DFT results

compound  symmetry  functional  hole mass within layers [m_e]  hole density of states mass [m_e]  effective density of valence states at 300 K [per cm³]  distance to the next valence band of its spin [eV]  distance to the valence top of the other spin [eV]
CoMnO₄  C2/m  r2SCAN+U+rVV10  2.2  3.9  1.9e+20  0.15  0.18